- Ca3Al2P4 (C2/c): derived from AMSET without the carriers' screening of phonons (r2SCAN's bands fitted to HSE06's, with spin-orbit coupling), and from the phonons' Boltzmann equation (r2SCAN+rVV10) figure of merit zT at 600 K and optimal hole doping, with κ$_{l}$ scaled from its 300 K value 0.132